K2SrZn2SeS3 in Cm / HSE06 hybrid DFT / unit cell volume (Z = 2) 478.0 Å³
Ge2ZrSiO6 in P4/mmm / SevenNet-0 (machine-learned potential) / unit-cell volume (Z = 1) 122.2 Å³